First-principles data

Sr2Zn3Al4Si in #115, neutral Si-on-Zn antisite defect (4-fold site), 30-site supercell by HSE06 hybrid DFT → near-Fermi-level density of states (DOS, window half-width ≈ 0.4 eV) 0.262 states/eV per atom
MoSi2-type Ti2Pd in I4/mmm, W substituting for Pd, 11.1% W by HSE06 hybrid DFT → near-Fermi-level density of states (DOS, window half-width ≈ 0.4 eV) 0.518 states/eV per atom
B11 TiAu in P4/nmm by r2SCAN meta-GGA → near-Fermi-level density of states (DOS, window half-width ≈ 0.4 eV) 0.530 states/eV per atom
Gd4Pd3PtBi4 in P-43m by r2SCAN meta-GGA → near-Fermi-level density of states (DOS, window half-width ≈ 0.4 eV) 0.063 states/eV per atom, DOS spin polarization near E_F 5.50 %, largest local spin magnetic moment μ_spin 7.080 Bohr magnetons
Mg4Bi3 in I-43d, Ag substituting for Mg, 12.5% Ag by r2SCAN+SOC → near-Fermi-level density of states (DOS, window half-width ≈ 0.4 eV) 0.421 states/eV per atom
CaRuFeSi2 in #119, neutral vacancy on the Si sublattice, 25-site supercell by HSE06 hybrid DFT (remark: doubtful: the cells may be in different spin or electronic states, so their differences needn't come from the stated change) → near-Fermi-level density of states (DOS, window half-width ≈ 0.4 eV) 0.372 states/eV per atom
LaPd4Se2 in #136, La-site Ba, 1 of 4 replaced by optB86b-vdW → near-Fermi-level density of states (DOS, window half-width ≈ 0.4 eV) 0.527 states/eV per atom
PdCoIn4 in #123 by DFT-LDA → near-Fermi-level density of states (DOS, window half-width ≈ 0.4 eV) 0.582 states/eV per atom